{"compound": "AgHoTe₂", "space_group": "P-42₁m", "method": "HSE06", "intrinsic S at 900 K [μV K⁻¹]": 55}
{"compound": "SrCaZnBi2", "space_group": "Cmc21", "method": "HSE06 with spin–orbit coupling", "intrinsic S at 300 K [μV K⁻¹]": -13, "intrinsic S at 600 K [μV K⁻¹]": -20, "intrinsic S at 900 K [μV K⁻¹]": -23}
{"compound": "pyrite-type iron diselenide", "method": "r²SCAN with spin–orbit coupling", "remark": "The undoped crystal's own electrons and holes change the coefficient by 10 μV/K or more up to 10¹⁸ per cm³ at 300 K, up to 10²⁰ at 600 K and up to 10²¹ at 900 K, and the second set's often at heavier doping and lower temperature too. Those values, of which some even have their sign reversed, hang on the gap, and on giving electrons and holes the same relaxation time. r2SCAN usually makes a gap too narrow. HSE06 gives these bands a gap of 1.55 eV; The holes are so heavy that they may hop rather than move in bands, which the calculation assumes", "intrinsic S at 300 K [μV K⁻¹]": -635, "intrinsic S at 600 K [μV K⁻¹]": -300, "intrinsic S at 900 K [μV K⁻¹]": -203}
{"compound": "Ag₂GeS₃", "space_group": "Imm2", "method": "HSE06 with spin–orbit coupling", "thermoelectric power of the undoped crystal parallel to the a axis at 600 K [μV K⁻¹]": -312, "thermoelectric power of the undoped crystal parallel to the a axis at 900 K [μV K⁻¹]": -250, "Sb (undoped, 600 K) [μV K⁻¹]": -618, "Sb (undoped, 900 K) [μV K⁻¹]": -409, "thermopower S (undoped, c direction, 600 K) [μV K⁻¹]": -498, "thermopower S (undoped, c direction, 900 K) [μV K⁻¹]": -317}
{"compound": "Cu₂Ba₃K₂Sb₂S₁₀", "space_group": "C2/m", "method": "r²SCAN with spin–orbit coupling", "remark": "The undoped crystal's own electrons and holes change the coefficient by 10 μV/K or more up to 10¹⁸ per cm³ at 900 K, and the second set's often at heavier doping and lower temperature too. Those values hang on the gap, and on giving electrons and holes the same relaxation time. r2SCAN usually makes a gap too narrow", "intrinsic S at 900 K [μV K⁻¹]": -377}
{"compound": "AgInS₂ (AIS)", "space_group": "R-3m", "method": "HSE06 with spin–orbit coupling", "thermoelectric power of the undoped crystal parallel to the a axis at 600 K [μV K⁻¹]": -248, "thermoelectric power of the undoped crystal parallel to the a axis at 900 K [μV K⁻¹]": -154, "thermopower S (undoped, c direction, 600 K) [μV K⁻¹]": 134, "thermopower S (undoped, c direction, 900 K) [μV K⁻¹]": 95}
{"compound": "Mg₂SrSb₂", "space_group": "P-3m1", "method": "r²SCAN with spin–orbit coupling", "remark": "The undoped crystal's own electrons and holes change the coefficient by 10 μV/K or more up to 10¹⁸ per cm³ at 900 K, and the second set's often at heavier doping and lower temperature too. Those values hang on the gap, and on giving electrons and holes the same relaxation time. r2SCAN usually makes a gap too narrow. HSE06 gives these bands a gap of 1.27 eV", "intrinsic S at 600 K [μV K⁻¹]": -213, "intrinsic S at 900 K [μV K⁻¹]": -183}
{"compound": "SnCdSbP", "space_group": "Cc", "method": "HSE06 with spin–orbit coupling", "intrinsic Seebeck coefficient along the least conductive principal axis at 300 K [μV K⁻¹]": -786, "intrinsic Seebeck coefficient along the least conductive principal axis at 600 K [μV K⁻¹]": -408, "intrinsic Seebeck coefficient along the least conductive principal axis at 900 K [μV K⁻¹]": -270}
{"compound": "Sb₂AsSe₂", "space_group": "C2/m", "method": "r²SCAN with spin–orbit coupling", "remark": "The undoped crystal's own electrons and holes change the coefficient by 10 μV/K or more up to 10¹⁹ per cm³ at 300 K, up to 10¹⁹ at 600 K and up to 10²⁰ at 900 K, and the second set's often at heavier doping and lower temperature too. Those values, of which some even have their sign reversed, hang on the gap, and on giving electrons and holes the same relaxation time. r2SCAN usually makes a gap too narrow. HSE06 gives these bands a gap of 0.29 eV", "intrinsic Seebeck coefficient along the direction of highest electrical conductivity at 300 K [μV K⁻¹]": -265, "intrinsic Seebeck coefficient along the direction of highest electrical conductivity at 600 K [μV K⁻¹]": -214, "intrinsic Seebeck coefficient along the direction of highest electrical conductivity at 900 K [μV K⁻¹]": -206, "intrinsic Seebeck coefficient along the second most conductive axis at 300 K [μV K⁻¹]": 210, "intrinsic Seebeck coefficient along the second most conductive axis at 600 K [μV K⁻¹]": 171, "intrinsic Seebeck coefficient along the second most conductive axis at 900 K [μV K⁻¹]": 170}
{"compound": "CuAu-ordered copper indium diselenide", "method": "r²SCAN with spin–orbit coupling", "remark": "The undoped crystal's own electrons and holes change the coefficient by 10 μV/K or more up to 10¹⁹ per cm³ at 300 K, up to 10²⁰ at 600 K and up to 10²⁰ at 900 K, and the second set's often at heavier doping and lower temperature too. Those values, of which some even have their sign reversed, hang on the gap, and on giving electrons and holes the same relaxation time. r2SCAN usually makes a gap too narrow", "intrinsic S at 300 K [μV K⁻¹]": -70, "intrinsic S at 600 K [μV K⁻¹]": -63, "intrinsic S at 900 K [μV K⁻¹]": -55}
{"compound": "Ru2Si3", "space_group": "Pbcn", "method": "r²SCAN with spin–orbit coupling", "remark": "The undoped crystal's own electrons and holes change the coefficient by 10 μV/K or more up to 10¹⁸ per cm³ at 900 K, and the second set's often at heavier doping and lower temperature too. Those values hang on the gap, and on giving electrons and holes the same relaxation time. HSE06 gives these bands a gap of 1.08 eV", "intrinsic S at 600 K [μV K⁻¹]": 313, "intrinsic S at 900 K [μV K⁻¹]": 193}
{"compound": "RuTiSi", "space_group": "Pnma", "method": "r²SCAN with spin–orbit coupling", "remark": "The undoped crystal's own electrons and holes change the coefficient by 10 μV/K or more up to 10²¹ per cm³ at 300 K, up to 10²¹ at 600 K and up to 10²¹ at 900 K, and the second set's often at heavier doping and lower temperature too. Those values, of which some even have their sign reversed, hang on the overlap, and on giving electrons and holes the same relaxation time. HSE06 gives these bands no gap", "intrinsic S at 300 K [μV K⁻¹]": -24, "intrinsic S at 600 K [μV K⁻¹]": -30, "intrinsic S at 900 K [μV K⁻¹]": -22}